Computed values

Q: What does r2SCAN, with independent particles give for As1 Cu1 Ge1 Hf1 [P4/nmm, #129] (gap: HSE06)?
A: The film thickness required to reach an optical density of 3 at 193 nm is 41 nm, the Re(ñ) of the film at 193 nm is 1.94 and the film extinction coefficient at 193 nm is 2.55.